First-principles data

* KAg<sub>3</sub>Sn<sub>4</sub>Ge<sub>3</sub>Si<sub>3</sub>As<sub>12</sub> in P1: AMSET without the carriers' screening of phonons (r2SCAN's bands fitted to HSE06's, with spin-orbit coupling) polar optical phonon (POP) fraction of intrinsic hole scattering at room temperature 87 %, AMSET p-type PF_best/PF_worst at room temperature and the optimal doping for the best axis 3.8, peak thermoelectric power factor (PF) for holes along the most favorable axis calculated with AMSET at room temperature 34.5 μW/(cm K²), AMSET-predicted p-type electrical conductivity at a carrier density of 10¹⁹ cm⁻³ and T = 300 K 99 S/cm, AMSET carrier mobility at a p-type doping level of 10¹⁹ cm⁻³ and T = 300 K 62 cm²/(V s)